Computed values

Crystal, Space group, Theory, Result
Ge1 S1, #74, rev-vdW-DF2, unit-cell volume (8 atoms) 212.5 Å³
Co2Pt3PdNi2, Pmm2, DFT (PBE), unit-cell volume 107.3 Å³; number of atoms in the cell 8; volume per atom 13.42 Å³
Bi3InS6, Cmc21, DFT (PBEsol), unit-cell volume (40 atoms) 995.2 Å³; volume per atom 24.88 Å³
N4 Si2 W1, #194, r2SCAN meta-GGA, unit-cell volume 146.4 Å³; number of formula units Z 2
Mg1 Sr1, #221, DFT-LDA, unit-cell volume (Z = 1) 67.15 Å³
Cl3 Co1 Tl1, #62, r2SCAN+U+rVV10, unit-cell volume (20 atoms) 459.2 Å³
Ba1 I1 P1, #9, DFT (PBE), unit-cell volume 441.4 Å³; number of formula units Z 4
gamma-Sn3N4, -, rVV10, unit-cell volume (Z = 8) 780.1 Å³; volume per atom 13.93 Å³
KErS2, P63/mmc, HSE06 hybrid DFT, unit-cell volume (Z = 2) 204.8 Å³; volume per atom 25.60 Å³
Li2TaAsO6, R-3, MACE-MPA-0 (machine-learned potential), "unit-cell volume (hexagonal axes, Z = 3) 299.9 Å³"
kesterite Ag2ZnGeS4, #82, HSE06 hybrid DFT, unit-cell volume 348.7 Å³; number of formula units Z 2
Mg1 Pb2 S1 Sn1 Te3, #6, PET-MAD-S 1.6 (machine-learned potential), unit-cell volume 247.4 Å³; number of atoms in the cell 8
ordered Hg0.75Zn0.25S, #160, DFT (PBEsol), "unit-cell volume (hexagonal axes, 24 atoms) 569.7 Å³"
m-LaNbO4, -, DFT (PBEsol), unit-cell volume 325.1 Å³; number of formula units Z 4
Hf1 I6 Zr2, #11, r2SCAN+rVV10, unit-cell volume 583.7 Å³; number of formula units Z 2
Cu1 S7 Sc3 Si1, #148, r2SCAN meta-GGA, "unit-cell volume (hexagonal axes, 72 atoms) 1491 Å³"
Ca1 Cu1 In5, #123, optPBE-vdW, unit-cell volume (Z = 1) 174.6 Å³; volume per atom 24.94 Å³
Rb2Np3Te6, C2/m, r2SCAN meta-GGA, unit-cell volume 928.0 Å³; number of formula units Z 2
BeSiSb2, I-42d, r2SCAN+rVV10, unit-cell volume (Z = 4) 389.1 Å³; volume per atom 24.32 Å³
Hf1 O4 Sn1, #13, DFT (PBE), unit-cell volume 170.8 Å³; number of atoms in the cell 12
Po1 Si1 Zr1, #129, rev-vdW-DF2, unit-cell volume (6 atoms) 143.2 Å³
Cs2Li2ThSe4, C2/m, r2SCAN+rVV10, unit-cell volume (18 atoms) 538.6 Å³
Br6 Ir1 Ti1, #15, rev-vdW-DF2, unit-cell volume (32 atoms) 855.0 Å³; volume per atom 26.72 Å³
ThCr2Si2-type CeIr2Si2, -, r2SCAN meta-GGA, unit-cell volume (10 atoms) 169.8 Å³